Computed values

Formula	Case	Functional	Remark	Result
WSi2(110)/Si(111) interface with Se substituted for Si	1.95×10¹⁴ cm⁻²	r²SCAN	the contact is strongly strained; a lone dopant may differ; an idealized interface; this method failed its lab check	segregation energy from bulk Si -1.85 eV; energy to transfer the dopant from the WSi2 interior to the interface -3.25 eV; transfer energy from bulk Si to bulk WSi2 1.41 eV
NiSi0.5Ge0.5(010)//Si0.5Ge0.5(001) interface, As on Ge/Si site	1.62×10¹⁴ cm⁻²	r²SCAN	a nearly equal site gives another shift; the reference site may not be converged; an idealized interface; this method failed its lab check	energy to transfer the dopant from the Si0.5Ge0.5 interior to the interface -0.67 eV; energy to transfer the dopant from the NiSi0.5Ge0.5 interior to the interface -0.27 eV; partition energy E_part (in NiSi0.5Ge0.5 − in Si0.5Ge0.5) -0.40 eV
Sc3Si5(11-20)/Si(001) interface with Te substituted for Si	1.12×10¹⁴ cm⁻²	r²SCAN	a lone dopant may differ; an idealized interface; this method failed its lab check	segregation energy from bulk Si -2.54 eV; energy to transfer the dopant from the Sc3Si5 interior to the interface -0.41 eV; transfer energy from bulk Si to bulk Sc3Si5 -2.13 eV; Schottky barrier height change for electrons relative to the clean interface 0.02 eV
C54-TiSi2(311) contact on Si(111) with Sb_Si at the interface	0.43×10¹⁴ cm⁻²	r²SCAN	the contact is strongly strained; the reference site may not be converged; an idealized interface; this method failed its lab check	segregation energy from bulk Si -0.79 eV; impurity segregation energy at the interface with respect to bulk TiSi2 (C54) -0.55 eV
Mo dopant on the interfacial Ni site of the NiGe(001)/Ge(001) contact	1.03×10¹⁴ cm⁻²	r²SCAN	the contact is strongly strained; an idealized interface; this method failed its lab check	energy to transfer the dopant from the NiGe interior to the interface -0.62 eV